Formula & Space group & Theory & Result \\
\hline
tetragonal Mn$_3$Nb$_2$Zr & P4/mmm, No. 123 & r²SCAN & ω$_p$ 4.54 eV; rms band velocity at the Fermi level 3.90 ×10⁵ m/s; product of electrical resistivity ρ and carrier mean free path λ 9.94 ×10⁻¹⁶ Ω m²; plasma frequency along the direction where it is lowest 2.39 eV; plasma frequency along the direction where it is highest 5.30 eV; ρ$_{0λ}$ along the best axis 7.39 ×10⁻¹⁶ Ω m² \\
rhombohedral WLu$_6$O$_{12}$ & R$\bar{3}$, No. 148 & r²SCAN & atomisation energy per atom including spin-orbit effects 7.10 eV atom⁻¹ \\
monoclinic ZrAs$_8$O$_{18}$ & C2/c, No. 15 & r²SCAN & EFG tensor eigenvalue V$_{zz}$ for Zr -5.35 ×10²¹ V/m²; asymmetry parameter η of the Zr EFG tensor 0.11; size of the Zr NMR quadrupolar coupling C$_Q$ 22.8 MHz; highest NQR transition frequency for Zr 6.81 MHz \\
tetragonal CuNiMo & I4mm, No. 107 & HISS & density of states within about 0.2 eV of the Fermi energy 0.442 states/eV per atom; Fermi-surface average of v$_F$ 6.357 10⁵ m/s \\